| Compound | Space group | Case | Functional | Remark | Néel point from a fit to magnetic orders with the HSE06 hybrid functional [K] | experiment |
|---|---|---|---|---|---|---|
| Mn2ZnAs2 | Ibam | - | HSE06 fit to orders, Monte Carlo | classical, and 659 K with the quantum factor | 471 | - |
| Fe3O3(OH)3·H2O | P21 | transition: Néel | HSE06 fit to orders, Monte Carlo | from a model that lacks a coupling along its rows | 396 | - |
| orthorhombic NdFeO3 | - | - | HSE06 fit to orders, Monte Carlo | classical, and 744 K with the quantum factor | 531 | Néel temperature = 693 K |
| CaRu2O6 | P-31m | - | HSE06 fit to orders, Monte Carlo | classical, and 304 K with the quantum factor | 182 | - |
| Ba2CuTeO6 | I4/mmm | transition: Néel | HSE06 fit to orders, Monte Carlo | - | 34 | - |